With DFT-HSE06, we obtain for the Pb_Mn defect in monoclinic NiMnAc2O6 in C2/m, No. 12 (site fraction 1/4) a computed widest band gap in the vicinity of the Fermi level of 2.258 eV, a computed energy of the lowest unoccupied state relative to the highest occupied state of 2.258 eV, a net spin magnetic moment per cell of 17 μB and a largest local spin magnetic moment μ_spin of 2.869 μB.